r2SCAN predicts that monoclinic AgAsS<sub>3</sub>Zn (space group #9) has an As 4p orbital occupancy per atom of 2.7, a S 3p orbital occupancy per atom of 4.8 and a S 3p-band center vs. VBM (occupied states) of -2.89 eV.

r2SCAN predicts that the Zr<sub>Al</sub> defect in zinc-blende aluminum nitride (substitution level 1/27) has a ΔE<sub>sub</sub> of 2.6 eV.

r2SCAN gives cubic FeMoNbV (space group #216) a magnetisation μ<sub>0M</sub> of 0.15 T and an electron spin polarisation at ε<sub>F</sub> of 13 %.

r²SCAN+rVV10 shifted to the HSE06 gap gives orthorhombic BPS<sub>4</sub> (boron thiophosphate) (space group #16) a long-wavelength refractive index of 2.20, an ion-clamped dielectric constant of 4.85, an index of refraction at 589 nm of 2.28, a Δn (long-wavelength limit) of 0.135, a birefringence (λ = 589 nm) of 0.141 and an Abbe value of 21.